DFT results

PBEsol run on MoRu5 (space group Cmmm) finished: density = 12.17 g/cm³, mean distance to the nearest neighbour = 2.662 Å, lattice constant a = 3.791 Å, lattice constant b = 11.43 Å, lattice constant c = 3.787 Å, mean distance from the Ru site to its 12 nearest neighbours = 2.682 Å
r2SCAN+rVV10 run on Ag2GeTe2S (space group Cmc21) finished: density = 5.82 g/cm³, energy above competing phases = 59 meV/atom, cohesive energy = 3.17 eV/atom